With r2SCAN, we obtain for Au1 Ge1 La1 Mg2 (space group I4mm) an energy above hull of 0.0 meV/atom, a cohesive energy of 3.66 eV/atom, a states at Fermi level of 0.30 per eV per atom, an unenhanced Sommerfeld coefficient of 3.55 mJ/(mol K²), a density of 6.69 g/cm³ and a formation energy with spin-orbit coupling of -0.740 eV/atom.
With r2SCAN, we obtain for Ba2 In3 Sn2 (space group C2/m) an energy above hull of 65 meV/atom, a cohesive energy of 3.11 eV/atom, a states at Fermi level of 0.35 per eV per atom, an unenhanced Sommerfeld coefficient of 5.74 mJ/(mol K²), a density of 6.28 g/cm³ and a formation energy with spin-orbit coupling of -0.572 eV/atom.
Calculations on Au2 Pd8 Te1 (space group Immm) with r2SCAN yield an energy above hull of 44 meV/atom, a cohesive energy of 3.92 eV/atom, a states at Fermi level of 0.45 per eV per atom, an unenhanced Sommerfeld coefficient of 11.7 mJ/(mol K²), a density of 12.37 g/cm³ and a formation energy with spin-orbit coupling of -0.109 eV/atom.
With r2SCAN, we obtain for W4Cr5 (space group I4/mmm) an energy above hull of 160 meV/atom, a cohesive energy of 5.32 eV/atom, a states at Fermi level of 0.27 per eV per atom, an unenhanced Sommerfeld coefficient of 5.76 mJ/(mol K²), a density of 13.02 g/cm³ and a formation energy with spin-orbit coupling of 0.168 eV/atom.
With r2SCAN+rVV10, we obtain for K4AgU3S8 (space group R-3m) an energy above hull of 44 meV/atom, a cohesive energy of 4.70 eV/atom, a states at Fermi level of 0.24 per eV per atom, an unenhanced Sommerfeld coefficient of 9.1 mJ/(mol K²), a density of 4.95 g/cm³ and a formation energy with spin-orbit coupling of -1.599 eV/atom.
With r2SCAN+rVV10, we obtain for Cl5 Cs12 O3 (space group P-62m) an energy above hull of 32 meV/atom, a cohesive energy of 2.91 eV/atom, a states at Fermi level of 0.10 per eV per atom, an unenhanced Sommerfeld coefficient of 4.6 mJ/(mol K²) and a density of 4.00 g/cm³.
With r2SCAN, we obtain for Al2 Cu5 (space group Cccm) an energy above hull of 71 meV/atom, a cohesive energy of 3.96 eV/atom, a states at Fermi level of 0.30 per eV per atom, an unenhanced Sommerfeld coefficient of 4.90 mJ/(mol K²) and a density of 6.99 g/cm³.
Calculations on Bi1 La1 Pt1 (space group P63mc) with r2SCAN+rVV10 yield an energy above hull of 68 meV/atom, a cohesive energy of 5.38 eV/atom, a states at Fermi level of 0.11 per eV per atom, an unenhanced Sommerfeld coefficient of 0.81 mJ/(mol K²), a density of 11.53 g/cm³ and a formation energy with spin-orbit coupling of -1.027 eV/atom.
With r2SCAN, we obtain for Be1 Ce2 Pt4 Si3 (space group P-4m2) an energy above hull of 4 meV/atom, a cohesive energy of 5.96 eV/atom, a states at Fermi level of 0.73 per eV per atom, an unenhanced Sommerfeld coefficient of 17.1 mJ/(mol K²), a density of 11 g/cm³ and a formation energy with spin-orbit coupling of -1.103 eV/atom.
Calculations on Cu7 Zr2 (space group C2/m) with r2SCAN yield an energy above hull of 6 meV/atom, a cohesive energy of 4.46 eV/atom, a states at Fermi level of 0.64 per eV per atom, an unenhanced Sommerfeld coefficient of 13.50 mJ/(mol K²) and a density of 8.42 g/cm³.
With r2SCAN, we obtain for Ca3 In2 Pd4 (space group C2/m) an energy above hull of 38 meV/atom, a cohesive energy of 3.77 eV/atom, a states at Fermi level of 0.48 per eV per atom, an unenhanced Sommerfeld coefficient of 10.17 mJ/(mol K²) and a density of 6.32 g/cm³.
With r2SCAN, we obtain for B2 C1 Co2 N1 Y2 (space group P4mm) an energy above hull of 35 meV/atom, a cohesive energy of 6.11 eV/atom, a states at Fermi level of 0.42 per eV per atom, an unenhanced Sommerfeld coefficient of 7.92 mJ/(mol K²) and a density of 6.15 g/cm³.